formula; symmetry; functional; result
Na₂GeBr₄; Pbam, orthorhombic; r²SCAN+rVV10; "Ge quadrupolar coupling magnitude 8.48 MHz; frequency of the uppermost Ge NQR line 1.39 MHz"
Na₂Mn₂(C₂O₄)₃·2H₂O; P2₁/c, monoclinic; r²SCAN+U+rVV10; "Mn quadrupolar coupling magnitude 25.9 MHz; frequency of the uppermost Mn NQR line 7.54 MHz"
Pd5In2Al; Pbam; r2SCAN; "Al quadrupolar coupling magnitude 7.27 MHz; frequency of the uppermost Al NQR line 2.13 MHz"
Ba2SrTaO6; C2/m; r2SCAN; "Sr quadrupolar coupling magnitude 27.3 MHz; frequency of the uppermost Sr NQR line 4.55 MHz; Ta-site V_zz -3.44 ×10²¹ V/m²; EFG asymmetry parameter η at the Ta site 0.46; Ta quadrupolar coupling magnitude 264 MHz; frequency of the uppermost Ta NQR line 55.3 MHz"
Ir₃TaZr₂; Immm, orthorhombic; r2SCAN; "Ta quadrupolar coupling magnitude 842 MHz; frequency of the uppermost Ta NQR line 179 MHz"
GaNi₂Hf₂; P4/mbm, tetragonal; r2SCAN; "Ni quadrupolar coupling magnitude 22.7 MHz; frequency of the uppermost Ni NQR line 12.0 MHz; Ga-site V_zz 6.49 ×10²¹ V/m²; EFG asymmetry parameter η at the Ga site 0.00; Ga quadrupolar coupling magnitude 26.8 MHz; frequency of the uppermost Ga NQR line 13.4 MHz"
KSbTeO6; P312; r2SCAN; "Sb quadrupolar coupling magnitude 65.7 MHz; frequency of the uppermost Sb NQR line 19.7 MHz; Te-site V_zz 3.63 ×10²¹ V/m²; EFG asymmetry parameter η at the Te site 0.00; O-site V_zz 11.0 ×10²¹ V/m²; EFG asymmetry parameter η at the O site 0.86"
Ti2CoB2; Cmmm; r2SCAN; "Co quadrupolar coupling magnitude 36.5 MHz; frequency of the uppermost Co NQR line 7.82 MHz; B-site V_zz -0.13 ×10²¹ V/m²; EFG asymmetry parameter η at the B site 0.92; B quadrupolar coupling magnitude 0.127 MHz; frequency of the uppermost B NQR line 0.072 MHz"
EuGe2; Cmmm; r2SCAN; "Ge quadrupolar coupling magnitude 39.0 MHz; frequency of the uppermost Ge NQR line 6.25 MHz"
Ag₂MgLa; R3̄m, rhombohedral; r2SCAN; "Mg quadrupolar coupling magnitude 8.76 MHz; frequency of the uppermost Mg NQR line 2.63 MHz; Ag-site V_zz 7.42 ×10²¹ V/m²; EFG asymmetry parameter η at the Ag site 0.00"
InCa₄N; Cmcm, orthorhombic; r²SCAN+rVV10; "N quadrupolar coupling magnitude 0.818 MHz; frequency of the uppermost N NQR line 0.716 MHz"
GaNi₄Ti; C2/m, monoclinic; r2SCAN; "Ga quadrupolar coupling magnitude 10.8 MHz; frequency of the uppermost Ga NQR line 5.49 MHz"
InCrTe2; P-3m1; r²SCAN+rVV10; "Cr quadrupolar coupling magnitude 3.92 MHz; frequency of the uppermost Cr NQR line 1.96 MHz; Te-site V_zz 9.83 ×10²¹ V/m²; EFG asymmetry parameter η at the Te site 0.00"
Cu₂La₅Sb; I4/mcm, tetragonal; r2SCAN; "Sb quadrupolar coupling magnitude 115 MHz; frequency of the uppermost Sb NQR line 34.5 MHz"
PtSrGe; I4₁md, tetragonal; r2SCAN; "Ge quadrupolar coupling magnitude 30.5 MHz; frequency of the uppermost Ge NQR line 4.70 MHz"
ZnZrMg; I4mm, tetragonal; r2SCAN; "Zr quadrupolar coupling magnitude 8.47 MHz; frequency of the uppermost Zr NQR line 2.54 MHz; Zn-site V_zz -1.17 ×10²¹ V/m²; EFG asymmetry parameter η at the Zn site 0.00; Zn quadrupolar coupling magnitude 3.45 MHz; frequency of the uppermost Zn NQR line 1.03 MHz"
RbK2NaBr4; Cmcm; r²SCAN+rVV10; "K quadrupolar coupling magnitude 1.13 MHz; frequency of the uppermost K NQR line 0.572 MHz; Na-site V_zz 0.33 ×10²¹ V/m²; EFG asymmetry parameter η at the Na site 0.64; Na quadrupolar coupling magnitude 0.826 MHz; frequency of the uppermost Na NQR line 0.441 MHz"
Al₂Ga₂Ce; I4/mmm, tetragonal; r2SCAN; "Al quadrupolar coupling magnitude 4.35 MHz; frequency of the uppermost Al NQR line 1.31 MHz"
SrSbO₂Cl; Cmcm, orthorhombic; r2SCAN; "Sb quadrupolar coupling magnitude 404 MHz; frequency of the uppermost Sb NQR line 120 MHz; O-site V_zz 6.43 ×10²¹ V/m²; EFG asymmetry parameter η at the O site 0.71; O quadrupolar coupling magnitude 3.98 MHz; frequency of the uppermost O NQR line 1.10 MHz"
CoMg₃Br₈; R3̄m, rhombohedral; r²SCAN+U+rVV10; "Co quadrupolar coupling magnitude 82.3 MHz; frequency of the uppermost Co NQR line 17.6 MHz"
Nb₂CuSr₃O₉; C2/m, monoclinic; r²SCAN+U; "Nb quadrupolar coupling magnitude 12.7 MHz; frequency of the uppermost Nb NQR line 2.09 MHz"
Sr₂MgMoO₆ (strontium magnesium molybdenum oxide); C2/m, monoclinic; r2SCAN; "Mg quadrupolar coupling magnitude 0.513 MHz; frequency of the uppermost Mg NQR line 0.145 MHz; Mo-site V_zz 0.76 ×10²¹ V/m²; EFG asymmetry parameter η at the Mo site 0.35; Mo quadrupolar coupling magnitude 0.405 MHz; frequency of the uppermost Mo NQR line 0.119 MHz"
CaZn; Pnma; r2SCAN; "Zn quadrupolar coupling magnitude 11.1 MHz; frequency of the uppermost Zn NQR line 3.17 MHz"
Mg₃ScLa₂; P4/mmm, tetragonal; r2SCAN; "Sc quadrupolar coupling magnitude 6.31 MHz; frequency of the uppermost Sc NQR line 1.35 MHz"
ZnIrTi₂; P4/mmm, tetragonal; r2SCAN; "Zn quadrupolar coupling magnitude 4.47 MHz; frequency of the uppermost Zn NQR line 1.34 MHz"
Al₂NiV; P4/mmm, tetragonal; r2SCAN; "Ni quadrupolar coupling magnitude 5.85 MHz; frequency of the uppermost Ni NQR line 2.93 MHz; Al-site V_zz -0.84 ×10²¹ V/m²; EFG asymmetry parameter η at the Al site 0.00; Al quadrupolar coupling magnitude 2.98 MHz; frequency of the uppermost Al NQR line 0.895 MHz"
AlIn₂Mg; I4̄m2, tetragonal; r2SCAN; "Al quadrupolar coupling magnitude 0.303 MHz; frequency of the uppermost Al NQR line 0.091 MHz"
IrSrB; Cmce, orthorhombic; r2SCAN; "B quadrupolar coupling magnitude 1.95 MHz; frequency of the uppermost B NQR line 1.12 MHz"
SnZn₂Sc₂; P4/mbm, tetragonal; r2SCAN; "Zn quadrupolar coupling magnitude 17.9 MHz; frequency of the uppermost Zn NQR line 4.80 MHz; Sn-site V_zz -4.36 ×10²¹ V/m²; EFG asymmetry parameter η at the Sn site 0.00"
Hf2VAl3; P63/mmc; r2SCAN; "V quadrupolar coupling magnitude 2.81 MHz; frequency of the uppermost V NQR line 0.603 MHz; Al-site V_zz -1.61 ×10²¹ V/m²; EFG asymmetry parameter η at the Al site 0.53; Al quadrupolar coupling magnitude 5.70 MHz; frequency of the uppermost Al NQR line 1.63 MHz"
Ir₇Hf₄Ge₆; Im3̄m, cubic; r2SCAN; "Ge quadrupolar coupling magnitude 5.00 MHz; frequency of the uppermost Ge NQR line 0.834 MHz"
Sn₃RuBa; I4mm, tetragonal; r2SCAN; "Ru quadrupolar coupling magnitude 32.0 MHz; frequency of the uppermost Ru NQR line 9.60 MHz"